First-principles data

P2 Pt1 Si2 [#15] by DFT (r2SCAN) => volume of the unit cell (40 atoms) 688.0 Å³
Au5 Ni4 [#12] by EAM (force field) => unit cell volume (18 atoms) 261.0 Å³
Al1 Pd2 Pr1 [#62] by DFT (r2SCAN) => unit-cell volume (16 atoms) 313.6 Å³, volume per atom 19.60 Å³
Ga5 In1 N6 [#5] by DFT (r2SCAN) => unit cell volume (Z = 2) 289.5 Å³, volume per atom 12.06 Å³